indium gallium selenide InGaSe$_{2}$ [R3m] by PBE+D3(BJ) → conventional cell volume (hexagonal axes) 319.6 Å³, number of formula units Z 3
titanium sulfide TiS [P6$_{3}$/mmc] by r²SCAN+rVV10 → unit cell volume 58.97 Å³, number of atoms in the cell 4
lithium manganese fluoride Li$_{2}$MnF$_{4}$ [P4$_{1}$22] by r²SCAN+U → unit cell volume 304.1 Å³, number of formula units Z 4, volume per atom 10.86 Å³
β-Ga$_{2}$Se$_{3}$ [Cc] by BEEF-vdW → cell volume V 533.8 Å³, number of atoms in the cell 20
Sb$_{6}$WO$_{12}$ [R-3] by DFT (PBEsol) (remark: doubtful: two programs disagree under PBEsol) → volume of the unit cell (hexagonal axes) 878.0 Å³, number of formula units Z 3
rubidium palladium chloride Rb$_{2}$PdCl$_{4}$ [P4/mmm] by r²SCAN+rVV10 → volume of the unit cell (Z = 1) 219.2 Å³, volume per atom 31.31 Å³
niobium tantalum molybdenum carbide NbTa$_{2}$MoC$_{4}$ [Cmm2] by MACE-MPA-0 (machine-learned potential) → volume of the unit cell (16 atoms) 181.6 Å³, volume per atom 11.35 Å³
intermetallic LuIn$_{3}$ [Pm-3m] by rSCAN → unit-cell volume 94.43 Å³, number of formula units Z 1
Tl2NiGeO5 [P21] by r²SCAN+U → cell volume 514.4 Å³, number of atoms in the cell 36
intermetallic NbW$_{2}$Mo$_{4}$ [C2/m] by SOGGA → volume of the conventional unit cell 218.7 Å³, number of atoms in the cell 14
In2SbBr [Cm] by PBE+D3(BJ) → unit cell volume 789.4 Å³, number of atoms in the cell 24
Sr$_{2}$SeCl$_{2}$ [Ibam] by PBE+D3(BJ) → unit cell volume (Z = 4) 688.5 Å³